r2SCAN+U predicts that Ag1 F6 In1 Ni1 (space group P3̄1c, no. 163) has a TCW of -0.82 K.
r²SCAN predicts that Co1 O5 Ru1 Sr1 (space group C2/c, no. 15) has a TCW of -1030 K.
r²SCAN predicts that Gd2 O6 Te1 (space group P2₁2₁2₁, no. 19) has a TCW of -3.0 K.
r²SCAN predicts that Cr1 Li4 Nb1 O12 Te2 (space group P1, no. 1) has a TCW of 9.7 K.
r²SCAN gives Gd4 O9 Sr3 (space group R3, no. 146) a TCW of -4.7 K.